Calculated properties

r²SCAN+rVV10 gives Cs₂NiAs₂ in Cmcm a unit cell volume of 640.8 Å³ and a number of formula units Z of 4. BEEF-vdW predicts that TiPd₄Ge₃ in I4/mmm has a unit-cell volume (16 atoms) of 257.4 Å³. r²SCAN+rVV10 gives KAuPo in I4₁md a cell volume of 394.8 Å³ and a number of atoms in the cell of 12. DFT-r2SCAN predicts that Mn3Fe2GaGe2 in Cmcm has a cell volume V of 436.8 Å³ and a number of formula units Z of 4. DFT-r2SCAN predicts that LiMg₂Zr₂TaN₆ in Fdd2 has a volume of the unit cell (96 atoms) of 1057 Å³ and a volume per atom of 11.01 Å³. rVV10 predicts that ReMo₂S₅Te in Cm has a volume of the unit cell (Z = 2) of 354.9 Å³. OFR2 predicts that argyrodite-type Ag₈SiS₆ in Pna2₁ (remark: it relaxed far from the starting structure) has a unit cell volume of 1154 Å³ and a number of formula units Z of 4. DFT-PBE gives WGeSi in C2/m a volume of the unit cell (12 atoms) of 175.3 Å³.